DFT results

non-SCC DFTB (tight binding) gives SiO2 (silica) (space group P6422) a unit cell volume of 117.2 Å³ and a number of formula units Z of 3. r2SCAN+rVV10 predicts that GaHfO6Sb (space group P312) has a unit cell volume of 400.7 Å³, a number of formula units Z of 4 and a volume per atom of 11.13 Å³. DFT-PBEsol predicts that Pt5Y (space group P6/mmm) has a unit cell volume of 106.2 Å³ and a number of atoms in the cell of 6. DFT-PBEsol predicts that Al3La2Pd4 (space group Cmce) has a unit cell volume (Z = 4) of 674.6 Å³. DFT (LDA) gives NbTi2Zn (space group Fm-3m) a unit cell volume of 244.7 Å³ and a number of atoms in the cell of 16. PET-OMat-S (machine-learned potential) gives CaCr2O5Sr (space group Pmmm) (remark: not the ground state) a unit cell volume of 116.0 Å³ and a number of atoms in the cell of 9. DFT-PBE predicts that alpha-tellurium dioxide has a unit cell volume (Z = 4) of 191.2 Å³ and a volume per atom of 15.93 Å³. DFT (r2SCAN) predicts that BiIn2Ti5 (space group I4/mmm) has a unit cell volume (Z = 2) of 300.2 Å³.